Within HSE06 + SOC, negative charge carriers (e⁻) in Li₆Si₂O₇ (P-42₁m, #113) is found to have a Seebeck coefficient at 600 K (doping 1e+18 per cm³) of -527 μV/K, a Seebeck coefficient at 600 K (doping 1e+19 per cm³) of -330 μV/K, a Seebeck coefficient at 600 K (doping 1e+20 per cm³) of -149 μV/K and a Seebeck coefficient at 600 K (doping 1e+21 per cm³) of -45 μV/K.
Within r2SCAN0, LuNi (Pnma) is found to have a lattice constant a of 6.936 Å, a lattice constant b of 4.040 Å and a lattice constant c of 5.297 Å.